Calculated properties

Compound, Space group, Method, Volume-normalised absorption cross-section of a small spherical particle in water over 400–700 nm [μm²/μm³], Volume-normalised absorption cross-section of a small spherical particle in water over 700–1350 nm [μm²/μm³]
ordered CrMnFeGe₀.₅Si₀.₅, P4̄m2, r²SCAN, 13, 3.3
CuAu₄Ge, C2/m, r²SCAN, 17, 3.3
ordered AgTe₀.₅S₀.₅, C2, r²SCAN, 35, 5.2
B2 PdCu, -, r²SCAN, 19, 5.6
RbUSeS, R3m, r²SCAN+rVV10, 2.9, 8.9
SrAu₂Zn₃, C2/m, r²SCAN, 19, 3.1
Lu2Sc3S6, C2/m, r²SCAN, 15, 27
MoSi2-type Au₂Al, -, r²SCAN, 15, 4.5